DFT results

Formula	Symmetry	Method	Remark	Result
monoclinic PbZn₃TeSe₂S	Pm, monoclinic	DFT-HSE06	-	unit-cell volume (8 atoms) 211.9 Å³; volume per atom 26.48 Å³
rhombohedral Co₃Mn₂S₂	R3̄m, rhombohedral	DFT-PBEsol	-	cell volume V (hexagonal axes) 261.0 Å³; number of atoms in the cell 21
cubic Tl₃LaO₆	Ia3̄, cubic	DFT-r2SCAN	-	volume of the unit cell 1268 Å³; number of atoms in the cell 80
2H-gallium antimonide	-	DFT-PBE	-	unit cell volume 119.7 Å³; number of formula units Z 2
monoclinic C₉H₁₄N₂O₆	P2₁, monoclinic	r2SCAN+rVV10	-	cell volume 520.8 Å³; number of formula units Z 2
tetragonal BeAg₂SnS₄	I4̄2m, tetragonal	DFT-PBEsol	-	unit cell volume (Z = 2) 328.0 Å³; volume per atom 20.50 Å³
Ca3Pt2Bi3	Cmcm	r2SCAN+rVV10	-	conventional cell volume 824.3 Å³; number of atoms in the cell 32
cotunnite (lead(II) chloride)	-	DFT-PBEsol	-	unit-cell volume (Z = 4) 306.6 Å³; volume per atom 25.55 Å³
BaAg2SiTeS2Se	Cm	BLYP	doubtful: this method may have relaxed the cell to another structure than the given one	volume of the conventional unit cell (Z = 2) 472.5 Å³
rhombohedral CdTiP₂	R3m, rhombohedral	DFT-PBEsol	-	cell volume (hexagonal axes) 273.2 Å³; number of formula units Z 3; volume per atom 22.77 Å³
MgPbAl4O8	F-43m	DFT-PBEsol	-	unit cell volume 600.9 Å³; number of formula units Z 4
CaMnO3	P6322	r2SCAN+U	-	unit cell volume 126.2 Å³; number of formula units Z 2
orthorhombic molybdenum(VI) oxide	-	LAK	-	volume of the unit cell (Z = 4) 207.7 Å³
trigonal ordered Ga₀.₂₅In₀.₇₅N	P3m1, trigonal	PET-OMAD-S (machine-learned potential)	-	conventional cell volume (8 atoms) 116.0 Å³; volume per atom 14.50 Å³
trigonal PtSeTe	P3m1, trigonal	PET-MAD-S 1.6 (machine-learned potential)	doubtful: it relaxed to a cell whose proportions differ from the given one's by over 8%	volume of the conventional unit cell (Z = 1) 72.68 Å³
Co2Pt5Ni3Si5	R3m	DFT-PBEsol	-	unit cell volume (hexagonal axes, 45 atoms) 633.4 Å³; volume per atom 14.08 Å³